Calculated properties

Ca2Zn3Ga4Al [P-4m2, #115] | DFT-r2SCAN | cell volume V: 188.6 Å³ | number of atoms in the cell: 10
K2SnO3 (potassium metastannate) [Pnma, #62] | DFT-PBEsol | cell volume: 417.6 Å³ | number of formula units Z: 4
LaPtGe2 [Cmcm] | DFT-r2SCAN | unit-cell volume (Z = 4): 339.0 Å³
Li2SO4·H2O [P21, #4] | DFT-PBEsol | unit cell volume (20 atoms): 206.6 Å³ | volume per atom: 10.33 Å³
GaSnO2 [R-3m, #166] | DFT-r2SCAN | unit cell volume (hexagonal axes): 159.1 Å³ | number of atoms in the cell: 12
FeNbO4 [P-421m] | r2SCAN+U | unit-cell volume (12 atoms): 133.6 Å³ | volume per atom: 11.13 Å³
FeGe2SbO8 [Pm, #6] | r2SCAN+U | conventional cell volume (Z = 1): 123.1 Å³
Pt2Cu2Be [I4/mmm, #139] | DFT-r2SCAN | volume of the conventional unit cell (10 atoms): 121.8 Å³